DFT results

* Sc2MgGa2 in P4/mbm: Meep, on r²SCAN wire-grid extinction ratio at 365 nm 19.7 dB, wire-grid transmittance at 365 nm 64 %
* Ag3FeF8 in P1, (010) surface, ending in 2 F over 2 Ag: r²SCAN work function 6.72 eV